Simulation summary

Within DFT-PBEsol, Ba2InAsO6 in Fm-3m is found to have a lowest Γ-point phonon frequency excluding acoustic modes (imaginary reported as negative) of 89.74 cm^-1.
Within r2SCAN+D3(BJ), YBiO2I2 in P4mm (+1% biaxial strain in the (001) plane) is found to have a lowest Γ-point phonon frequency excluding acoustic modes (imaginary reported as negative) of 43.13 cm^-1.
Ba2LaZrO6 in C2/m (-0.8% axial strain in the [010] direction) was studied in DFT-PBEsol, where its lowest Γ-point phonon frequency excluding acoustic modes (imaginary reported as negative) equals 63.82 cm^-1.
BaPd2Si in R-3m was studied in SevenNet-l3i5 (machine-learned potential), where its lowest Γ-point phonon frequency excluding acoustic modes (imaginary reported as negative) equals 52.49 cm^-1.
Zr2MgAl in Pmmm was studied in SevenNet-0 (machine-learned potential) (remark: doubtful: it relaxed to a cell whose proportions differ from the given one's by over 8%), where its lowest Γ-point phonon frequency excluding acoustic modes (imaginary reported as negative) equals 74.51 cm^-1.
Within DFT-PBEsol, VRu3B in Pm-3m is found to have a lowest Γ-point phonon frequency excluding acoustic modes (imaginary reported as negative) of -70.37 cm^-1.
Within DFT-PBEsol, WRu2Ir in Cmcm is found to have a lowest Γ-point phonon frequency excluding acoustic modes (imaginary reported as negative) of 105.6 cm^-1, an e-ph coupling constant of 0.317 and an electron mean free path at 300 K of 9.001 nm.
Within DFT-PBEsol, B20 cobalt monosilicide (+1.5% axial strain in the [111] direction) is found to have a lowest Γ-point phonon frequency excluding acoustic modes (imaginary reported as negative) of 195.4 cm^-1.
WCoNi6 in Fmmm was studied in EAM (force field), where its lowest Γ-point phonon frequency excluding acoustic modes (imaginary reported as negative) equals 73.17 cm^-1.
ScPd2Si2 in I4/mmm was studied in DFT-r2SCAN, where its lowest Γ-point phonon frequency excluding acoustic modes (imaginary reported as negative) equals 84.74 cm^-1.
Na3AuO in Pm-3m was studied in SevenNet-0 (machine-learned potential), where its lowest Γ-point phonon frequency excluding acoustic modes (imaginary reported as negative) equals 87.08 cm^-1.
Within MACE-MPA-0 (machine-learned potential), ZnZr3N4 in I4/mmm is found to have a lowest Γ-point phonon frequency excluding acoustic modes (imaginary reported as negative) of 94.02 cm^-1.